GaLaLi2O4 (#121) (in the Li2LaAlO4 lattice) was studied in MACE-MPA-0 (machine-learned potential), where its lowest optical phonon at the zone centre (negative if imaginary) equals 152.4 cm⁻¹.

Within r²SCAN, Pt2Ge5 (#15) is found to have an elastic constant (C44) of 63.2 GPa, an elastic constant (C55) of 50.8 GPa, an elastic constant (C66) of 35.8 GPa, an elastic constant (C15) of 20.6 GPa, an elastic constant (C25) of 0.0 GPa and an elastic constant (C35) of -16.3 GPa.

Within r²SCAN, SnAl2SrO6 (#123) is found to have a formation energy of -2.54 eV/atom.

Within r²SCAN, Ag3SiS4 (#31) is found to have a mean Bader basin volume (Ag) of 21.1 Å³, a mean Bader basin volume (Si) of 5.8 Å³ and a mean Bader basin volume (S) of 25.8 Å³.

InSc2C (#194) was studied in r²SCAN, where its shear modulus equals 61 GPa and its Young's modulus equals 150 GPa.

ZnMg3Si2O8 (#8) was studied in MACE-MPA-0 (machine-learned potential), where its lowest optical phonon at the zone centre (negative if imaginary) equals 69.28 cm⁻¹.

KCa12Si4O18(SO4)2F (R-3m) was studied in r²SCAN, where its rms displacement at 298 K (K, c) equals 0.158 Å, its rms displacement at 298 K (K, perpendicular to c) equals 0.150 Å, its rms displacement at 298 K (Ca, c) equals 0.089 Å, its rms displacement at 298 K (Ca, perpendicular to c) equals 0.077 Å, its rms displacement at 298 K (Si, c) equals 0.074 Å and its rms displacement at 298 K (Si, perpendicular to c) equals 0.063 Å.

Li on Zn's site in 8H-ZnS (P63mc) (site 2b at 1/3 2/3 0.12) was studied in r²SCAN with HSE06 band edges (remark: further charges may be stable), where its transition level above valence band (0/-1) equals 0.43 eV and its transition level below conduction band (0/-1) equals 2.95 eV. In experiments on ZnS (phase not stated), the defect level above the valence band is 150 meV (for Li, acceptor).

Within r²SCAN, CrMnFeSi (F-43m) is found to have a formation energy of -0.09 eV/atom.

Within r²SCAN, Ga2Nb3TaC2 (#156) is found to have a mean Bader charge (Ta) of 1.36 e, a mean Bader charge (Nb) of 1.27 e, a mean Bader charge (Ga) of -0.68 e and a mean Bader charge (C) of -1.90 e.

Within r²SCAN+rVV10, an amorphous solid of 25.0% Na2O, 75.0% SiO2 by moles (remark: a learned potential made the glass) is found to have a density of 2.38 g/cm³.

Within v2-sregTM, Pb2Zn2SSe2Te (#38) is found to have a theoretical smallest direct gap of 1.212 eV.

Mn_Ga in InGaZnO glass (atomic ratio In:Ga:Zn:O = 14.3:14.3:14.3:57.1) (mean over sites, Fermi level at the valence band's top, against δ-Mn and α-Ga) was studied in r²SCAN (remark: the same calculation in HSE06 failed its lab check; a learned potential made the glass), where its formation energy (charge +2) equals -0.68 eV, its formation energy (charge +1) equals -0.83 eV, its formation energy (charge 0) equals 0.20 eV and its formation energy (charge -1) equals 2.45 eV.

Within r²SCAN shifted to the HSE06 gap, InTl2NaF6 (#225) is found to have an onset of direct absorption at 10 per μm of 5.58 eV, a direct absorption at 589 nm of 0.00 per μm and an efficiency of an ideal solar cell 0.5 μm thick by direct absorption of 0.0 %.

TiTl2Cl4F2 (#12) was studied in r²SCAN+rVV10, where its distance to the next valence band equals 0.16 eV.

Cu2PtZr (#123) was studied in r²SCAN, where its density equals 11.21 g/cm³, its mean distance to the nearest neighbour equals 2.725 Å, its lattice constant a equals 3.854 Å, its lattice constant c equals 4.126 Å and its mean distance from the Zr site to its 12 nearest neighbours equals 2.790 Å.

Fe2YBa3O9 (#156) was studied in r²SCAN+U, where its elastic constant (C11) equals 208 GPa, its elastic constant (C12) equals 72.7 GPa, its elastic constant (C13) equals 71.9 GPa, its elastic constant (C33) equals 220 GPa, its elastic constant (C44) equals 47.5 GPa and its elastic constant (C14) equals 2.6 GPa.

In3Au2PtSc2Y (#38) was studied in r²SCAN, where its electrons per atom (filled shells, Au 5d) equals 9.5, its band centre from the Fermi level (filled shells, Au 5d) equals -5.19 eV, its electrons per atom (filled shells, In 5s) equals 1.2, its band centre from the Fermi level (filled shells, In 5s) equals -6.05 eV, its electrons per atom (filled shells, In 5p) equals 2.5 and its band centre from the Fermi level (filled shells, In 5p) equals -2.83 eV.

the (101) CdTlBr3 surface (#62) (terminated by Tl over Br, Tl, Br, Br and Cd) was studied in r²SCAN+rVV10, where its theoretical gap at face equals 2.19 eV.

TlAuK2O (#11) was studied in r²SCAN+rVV10 shifted to the HSE06 gap, where its refractive index at long wavelengths equals 3.08, its electronic permittivity equals 9.46, its birefringence at long wavelengths equals 1.069, its birefringence at 589 nm equals 1.251 and its onset of direct absorption at 1 per μm equals 1.01 eV.

AuCuPdMg (#216) was studied in r²SCAN, where its plasma frequency equals 7.88 eV, its rms Fermi velocity equals 10.5 ×10⁵ m/s and its resistivity times mean free path equals 8.39 ×10⁻¹⁶ Ω m².

Within r²SCAN+rVV10, germanium ditelluride (GeTe2) (#139) is found to have a lowest optical phonon at the zone centre (negative if imaginary) of -83.11 cm⁻¹.

Within r²SCAN, thallium tetracyanoborate (TlBC4N4) (#88) is found to have a volume of 17.8 Å³/atom.

InLa3S6 (#36) was studied in r²SCAN with spin–orbit coupling, where its r2SCAN gap with the coupling equals 2.68 eV.

Within HSE06, Zn2PtHf (#225) is found to have a lowest optical phonon at the zone centre (negative if imaginary) of 75.42 cm⁻¹.

Im-3m Fe(100) on Fm-3m MgO(100) was studied in r²SCAN+rVV10, where its shortest distance across equals 2.10 Å and its interface dipole equals 1.88 eV.

the (110) RhPdAgO4 surface (#74) (terminated by 2 O over PdRh, from the bulk band edges) was studied in HSE06, where its surface ionization energy equals 6.31 eV.

Te_Si in SiNO glass (atomic ratio Si:N:O = 36.4:18.2:45.5) (average over sites) was studied in HSE06 (remark: this method failed its lab check in oxides; a learned potential made the glass; HSE06 spreads holes too much in silica), where its transition level above valence band (0/-1) equals 3.81 eV and its transition level below conduction band (0/-1) equals 1.64 eV.

Within r²SCAN with spin–orbit coupling, AsP3 (Cm) (remark: The undoped crystal's own electrons and holes change the coefficient by 10 μV/K or more up to 10¹⁹ per cm³ at 300 K, up to 10²⁰ at 600 K and up to 10²⁰ at 900 K, and the second set's often at heavier doping and lower temperature too. Those values, of which some even have their sign reversed, hang on the gap, and on giving electrons and holes the same relaxation time. r2SCAN usually makes a gap too narrow. HSE06 gives these bands a gap of 0.55 eV) is found to have a undoped Seebeck coefficient (300 K) of -144 μV/K, a undoped Seebeck coefficient (600 K) of -115 μV/K and a undoped Seebeck coefficient (900 K) of -106 μV/K.

TaZrSi2Te2 (#74) was studied in r²SCAN+D3(BJ), where its mean distance from Zr to its 8 nearest neighbours equals 2.818 Å.

Within r²SCANh, cesium monouranate (Cs2UO4) (#139) is found to have a volume of 20.6 Å³/atom.

Ir3Rh2Fe4 (#12) was studied in r²SCAN, where its mean Bader charge (Fe) equals 0.70 e, its mean Bader charge (Rh) equals -0.37 e and its mean Bader charge (Ir) equals -0.68 e.